C4H5N3S in P-1 by DFT-LDA => calculated bandgap energy 3.49 eV
CsSe3 in P-1, +0.8% uniaxial strain along [001] by r2SCAN meta-GGA => volume per atom 36.5 Å³ per atom
rhombohedral Ba2Cu3 in No. 166 by r2SCAN meta-GGA => elastic tensor component C11 50.4 GPa, elastic tensor component C12 21.6 GPa, elastic tensor component C13 22.5 GPa, elastic tensor component C33 43.3 GPa, elastic tensor component C44 17.5 GPa, elastic tensor component C14 -5.4 GPa
rhombohedral Y2CBi in No. 166 by r2SCAN meta-GGA => calculated Eg^SOC 0.00 eV